First-principles data

tetragonal intermetallic SrY4Mg5 (P4/mmm) by DFT (r2SCAN) → E_above_hull 14 meV atom⁻¹, cohesive energy of the solid 2.78 eV atom⁻¹, density of states at the Fermi level 0.86 per eV per atom, Sommerfeld parameter γ from the bare DOS at EF 20.3 mJ/(mol K²), crystallographic density Dx 3.20 g cm⁻³
tetragonal intermetallic Y2Ni4PdGa3 (P-4m2) by DFT (r2SCAN) → E_above_hull 79 meV atom⁻¹, cohesive energy of the solid 4.51 eV atom⁻¹, density of states at the Fermi level 0.48 per eV per atom, Sommerfeld parameter γ from the bare DOS at EF 11.3 mJ/(mol K²), crystallographic density Dx 7.59 g cm⁻³
Na3N (P6/mmm) by DFT (r2SCAN) → E_above_hull 262 meV atom⁻¹, cohesive energy of the solid 1.80 eV atom⁻¹, density of states at the Fermi level 0.05 per eV per atom, Sommerfeld parameter γ from the bare DOS at EF 0.48 mJ/(mol K²), crystallographic density Dx 1.73 g cm⁻³
orthorhombic intermetallic Zr2RhAu (Amm2) by DFT (r2SCAN) → E_above_hull 6 meV atom⁻¹, cohesive energy of the solid 5.79 eV atom⁻¹, density of states at the Fermi level 0.66 per eV per atom, Sommerfeld parameter γ from the bare DOS at EF 6.20 mJ/(mol K²), crystallographic density Dx 10.39 g cm⁻³, formation energy with SOC -0.762 eV atom⁻¹
monoclinic Y6As2P3S (C2/m) by DFT (r2SCAN) → E_above_hull 5 meV atom⁻¹, cohesive energy of the solid 5.59 eV atom⁻¹, density of states at the Fermi level 0.16 per eV per atom, Sommerfeld parameter γ from the bare DOS at EF 4.4 mJ/(mol K²), crystallographic density Dx 4.82 g cm⁻³
NbCoRhGa (F-43m) by DFT (r2SCAN) → E_above_hull 26 meV atom⁻¹, cohesive energy of the solid 5.35 eV atom⁻¹, density of states at the Fermi level 0.12 per eV per atom, Sommerfeld parameter γ from the bare DOS at EF 1.16 mJ/(mol K²), crystallographic density Dx 9.50 g cm⁻³
Cu3Au2Si (Cm) by DFT (r2SCAN) → E_above_hull 92 meV atom⁻¹, cohesive energy of the solid 3.83 eV atom⁻¹, density of states at the Fermi level 0.28 per eV per atom, Sommerfeld parameter γ from the bare DOS at EF 3.96 mJ/(mol K²), crystallographic density Dx 12.05 g cm⁻³, formation energy with SOC 0.020 eV atom⁻¹
Hf4V2In5 (P2/m) by DFT (r2SCAN) → E_above_hull 42 meV atom⁻¹, cohesive energy of the solid 4.42 eV atom⁻¹, density of states at the Fermi level 0.42 per eV per atom, Sommerfeld parameter γ from the bare DOS at EF 10.9 mJ/(mol K²), crystallographic density Dx 9.91 g cm⁻³, formation energy with SOC -0.171 eV atom⁻¹